Simulation summary

[full matrix elements in PBEsol, on HSE06's bands] SrNaP (P-62m, hexagonal): electron mobility from full matrix elements = 210 cm²/(V s)